Calculated properties

Hf3SnS8 (I-42m)
functional: SevenNet-l3i5 (machine-learned potential)
volume of the conventional unit cell (Z = 2): 503.8 Å³

Fe2Sn3Sb (Fmm2)
functional: r2SCAN meta-GGA
unit cell volume: 475.4 Å³
number of formula units Z: 4